Computed values

At the HSE06 hybrid DFT level, the point defect Sᵢ in AgCuAl₂S₄ (I-42m, No. 121) shows a (+/0) CTL above the VBM of 0.31 eV, a (+/0) CTL below the CBM of 2.26 eV, a (0/2-) CTL above the VBM of 1.99 eV and a (0/2-) CTL below the CBM of 0.59 eV.